Calculated properties

1. NaInNpS₄ (No. 74): r2SCAN+rVV10 shifted to the HSE06 gap refractive index n_a at 589 nm 2.35, n (E ∥ b, λ = 589 nm) 2.52, index of refraction for c-polarized light (589 nm) 2.39
2. C15H10O2 (P-1): r2SCAN+rVV10 shifted to the HSE06 gap refractive index at 589 nm at 42° to the c axis 1.53, refractive index n at 32° from [100] (λ = 589 nm) 2.06, refractive index at 589 nm at 50° to the c axis 2.80
3. Fr4PtS (P4/mmm): r2SCAN shifted to the HSE06 gap with spin–orbit coupling index of refraction at 589 nm for light polarized perpendicular to the c-axis 2.44, index of refraction for c-polarized light (589 nm) 2.47
4. CsRbCdPb (No. 11): r2SCAN shifted to the HSE06 gap with spin–orbit coupling n (E ∥ b, λ = 589 nm) 3.43, refractive index n at 47° from [100] (λ = 589 nm) 3.70, refractive index at 589 nm at 30° to the c axis 2.47
5. Cs₂Cu₂TiS₄ (No. 132): r2SCAN+rVV10 shifted to the HSE06 gap index of refraction at 589 nm for light polarized perpendicular to the c-axis 2.53, index of refraction for c-polarized light (589 nm) 2.28
6. BaMnS₃ (No. 62): r2SCAN shifted to the HSE06 gap refractive index n_a at 589 nm 3.90, n (E ∥ b, λ = 589 nm) 3.28, index of refraction for c-polarized light (589 nm) 3.15
7. RbCaH₂F (No. 123): r2SCAN shifted to the HSE06 gap index of refraction at 589 nm for light polarized perpendicular to the c-axis 1.64, index of refraction for c-polarized light (589 nm) 1.61
8. YBi₃Mo₂O₁₂ (No. 15): r2SCAN shifted to the HSE06 gap n (E ∥ b, λ = 589 nm) 2.29, refractive index at 589 nm at 6° to the c axis 2.34, RI at 589 nm (almost normal to the bc plane) 2.37
9. SbSF (No. 62): r2SCAN+rVV10 shifted to the HSE06 gap refractive index n_a at 589 nm 2.84, n (E ∥ b, λ = 589 nm) 2.88, index of refraction for c-polarized light (589 nm) 3.06
10. Ca₂CoVO₆ (No. 11): r2SCAN+U shifted to the HSE06 gap refractive index n at 21° from [100] (λ = 589 nm) 2.69, refractive index at 589 nm at 21° to the c axis 2.72, n (E ∥ b, λ = 589 nm) 2.91
11. Sr₃MoO₆ (No. 148): r2SCAN shifted to the HSE06 gap index of refraction at 589 nm for light polarized perpendicular to the c-axis 2.10, index of refraction for c-polarized light (589 nm) 2.07
12. C₂₄H₂₀AsI (No. 82): r2SCAN+rVV10 shifted to the HSE06 gap index of refraction at 589 nm for light polarized perpendicular to the c-axis 1.98, index of refraction for c-polarized light (589 nm) 1.88
13. LiRaYO₃ (No. 63): r2SCAN shifted to the HSE06 gap refractive index n_a at 589 nm 1.97, n (E ∥ b, λ = 589 nm) 1.93, index of refraction for c-polarized light (589 nm) 1.92
14. Yb₂WO₆ (No. 13): r2SCAN shifted to the HSE06 gap n (E ∥ b, λ = 589 nm) 1.99, refractive index n at 49° from [100] (λ = 589 nm) 2.01, refractive index at 589 nm at 34° to the c axis 2.07
15. Ca3Si9B36C (R3m): r2SCAN shifted to the HSE06 gap index of refraction at 589 nm for light polarized perpendicular to the c-axis 3.13, index of refraction for c-polarized light (589 nm) 3.05
16. C5H11MnNO6 (Cc): r2SCAN+U+rVV10 shifted to the HSE06 gap refractive index at 589 nm at 52° to the c axis 1.54, refractive index n at 20° from [100] (λ = 589 nm) 1.58, n (E ∥ b, λ = 589 nm) 1.60